Compound, Symmetry, Case, Method, Remark, Density of states within about 0.2 eV of the Fermi level [states/eV per atom]
HfVMo2N4, P3m1, +1% biaxial strain in the (0001) plane, r²SCAN-L, "doubtful: the average over energy may be far from the value at the Fermi level itself, and can even change the other way", 0.478
Ag2Zn3Ga2, C2/m, "(100) surface, 4.3 Å film", r²SCAN+SOC, doubtful, 0.411